First-principles data

compound, space group, theory, energy above hull (E_hull) [meV per atom], E_coh [eV atom⁻¹], DOS at E_F [per eV per atom], bare Sommerfeld coefficient [mJ/(mol K²)], ρ_calc [g/cm³], formation energy per atom including spin-orbit coupling [eV atom⁻¹]
tetragonal Sn4ZnPd3Sr2, "P-4m2, tetragonal", DFT (r2SCAN), 29, 3.70, 0.41, 9.7, 7.35, -0.660